{"compound": "TaW", "space_group": "Fd-3m", "method": "DFT-r2SCAN", "volume of the conventional unit cell (Z = 8) [Å³]": 268.1, "volume per atom [Å³]": 16.76}